{"formula": "Cs2PO3F", "sg": "Pnma", "xc": "r2SCAN with spin–orbit coupling", "valence spin splitting [meV]": 0.00, "valence spin splitting coefficient α [eV Å]": 0.00, "conduction spin splitting [meV]": 0.00, "conduction spin splitting coefficient α [eV Å]": 0.00}
{"formula": "tetragonal ordered LaNiGe0.5Si0.5", "sg": "P4mm", "case": "Zn at the Si position (Zn_Si), 1 of 4 replaced", "xc": "rev-vdW-DF2", "density of states within about 0.4 eV of the Fermi level [states/eV per atom]": 0.815}
{"formula": "InSbS4", "sg": "P2/m", "xc": "DFT-HSE06", "calculated least direct gap [eV]": 1.50}
{"formula": "Ta6MnSn2", "sg": "P-62m", "xc": "DFT-r2SCAN", "permittivity at 633 nm (ε1)": 5.1, "permittivity at 633 nm (ε2)": 25}
{"formula": "tetragonal BaAu2Te2", "sg": "I41/amd", "xc": "r2SCAN with spin–orbit coupling", "undoped Seebeck coefficient (600 K) [μV/K]": -364, "undoped Seebeck coefficient (900 K) [μV/K]": -283}
{"formula": "L12 Fe3Ga", "xc": "PET-OMat-S (machine-learned potential)", "lowest optical phonon at the zone centre (negative if imaginary) [cm⁻¹]": 181.1}
{"formula": "zincblende InP", "sg": "F-43m", "case": "Pt interstitial (Pt_i), Δμ at the growth limit of lowest defect ΔH_f", "xc": "r2SCAN+rVV10 with HSE06 band edges", "remark": "further charges may be stable", "formation energy with Fermi level in mid gap [eV]": 2.79}
{"formula": "orthorhombic MgIr2B2", "sg": "Fddd", "xc": "DFT-r2SCAN", "interband ε2 (3 eV)": 9.4, "interband ε2 (5 eV)": 9.7}